| Formula | Space group | Functional | Remark | Result |
|---|---|---|---|---|
| ThB₂O₅ | Pnc2 | HSE06 | - | unit cell volume 143.0 Å³; number of formula units Z 2; volume per atom 8.940 Å³ |
| LiCoF4 | Cmmm | PBEsol | not the ground state | unit cell volume (Z = 2) 126.2 Å³ |